crystal & symmetry & system & functional & remark & average DOS within approximately ±0.4 eV of the Fermi level [states/eV per atom] \\
\hline
SbTi2 & #194 & - & TPSS & - & 1.129 \\
Al2NbPt & #65 & - & r2SCAN meta-GGA & - & 0.419 \\
Rh3SnSr2 & #166 & Ba_Sr defect, 1-in-8 replacement & mBEEF & - & 0.554 \\
Ba4IrS6 & #167 & - & AM05 & doubtful: the average over energy may be far from the value at the Fermi level itself, and can even change the other way & 0.575 \\